{"formula": "Np2Rh2Sn", "sg": "P4/mbm", "xc": "rVV10", "cell volume V (Z = 2) [Å³]": 217.1}
{"formula": "chalcopyrite ZnGeP2", "xc": "rev-vdW-DF2", "cell volume V [Å³]": 323.0, "number of formula units Z": 4, "volume per atom [Å³]": 20.19}
{"formula": "SnSi2O6", "sg": "C2", "xc": "MACE-MPA-0+D3(BJ) (machine-learned potential)", "cell volume V [Å³]": 253.5, "number of atoms in the cell": 18}
{"formula": "Zr2CuZn2Al", "sg": "C2/m", "xc": "DFT-r2SCAN", "cell volume V [Å³]": 196.8, "number of formula units Z": 2}